DFT results

HSE06 hybrid DFT run on ordered Hf0.5Zr0.5O2 in Pc, La_{Hf}–Y_{Zr} pair, alloy with ordered site occupancy (remark: the host may rearrange around La_Hf–Y_Zr(+2); the host may rearrange around La_Hf–Y_Zr(+1)) finished: transition level above valence band (+2/+1) = 0.42 eV, transition level below conduction band (+2/+1) = 5.16 eV
HSE06 hybrid DFT run on barium metatantalate in P-31m, Ta_{i} finished: transition level above valence band (+2/+1) = 4.43 eV, transition level below conduction band (+2/+1) = 1.50 eV, transition level above valence band (+1/0) = 4.73 eV, transition level below conduction band (+1/0) = 1.20 eV, transition level above valence band (0/-1) = 4.83 eV, transition level below conduction band (0/-1) = 1.10 eV
r²SCAN+rVV10 with HSE06 band edges run on thorium tetrachloride in I41/amd, V_{Cl} (remark: further charges may be stable) finished: transition level above valence band (+1/0) = 4.09 eV, transition level below conduction band (+1/0) = 1.23 eV
HSE06 hybrid DFT run on amorphous Al40O60, As_{Al}, ⟨…⟩ over sites (remark: this method failed its lab check; a learned potential made the glass) finished: transition level above valence band (+2/+1) = 2.53 eV, transition level below conduction band (+2/+1) = 2.93 eV, transition level above valence band (+1/0) = 1.82 eV, transition level below conduction band (+1/0) = 3.65 eV, transition level above valence band (0/-1) = 4.62 eV, transition level below conduction band (0/-1) = 0.85 eV
r²SCAN with HSE06 band edges run on ordered Mg0.25Zn0.75Se in I-42m, Ni_{Mg} finished: transition level above valence band (+1/0) = 0.42 eV, transition level below conduction band (+1/0) = 2.25 eV, transition level above valence band (0/-1) = 2.07 eV, transition level below conduction band (0/-1) = 0.60 eV
HSE06 hybrid DFT run on Ga4SiO8 in C2/m, V_{Ga}, 4i position, fractional coordinates 0.46, 0, 0.28 finished: transition level above valence band (-2/-3) = 2.34 eV, transition level below conduction band (-2/-3) = 2.26 eV
HSE06 hybrid DFT run on monoclinic lanthanum niobate, La_{i} finished: transition level above valence band (+3/+2) = 3.53 eV, transition level below conduction band (+3/+2) = 1.84 eV
HSE06 hybrid DFT run on Nb2CaO4 in Pbcm, V_{O}, 4d site at (0.49, 0.64, 0.25) finished: transition level above valence band (0/-1) = 1.40 eV, transition level below conduction band (0/-1) = 0.68 eV, transition level above valence band (-1/-2) = 2.02 eV, transition level below conduction band (-1/-2) = 0.05 eV